Computed values

Compound & Space group & Theory & Result \\
\hline
La$_2$Rh$_5$Zn$_2$Bi & P4/mbm, No. 127 & DFT (r2SCAN) & interband ε2 (3 eV) 15; interband ε2 (5 eV) 9.9 \\
Ti$_4$N$_3$ & I4/mmm, No. 139 & DFT (r2SCAN) & interband ε2 (3 eV) 9.0; interband ε2 (5 eV) 8.7 \\
RuAgP & P4/nmm, No. 129 & DFT (r2SCAN) & interband ε2 (3 eV) 12; interband ε2 (5 eV) 11 \\
Hf$_2$InN & R3m, No. 160 & DFT (r2SCAN) & interband ε2 (0.5 eV) 22; interband ε2 (0.75 eV) 16; interband ε2 (1 eV) 21; interband ε2 (1.25 eV) 29; interband ε2 (1.5 eV) 26; interband ε2 (2 eV) 18 \\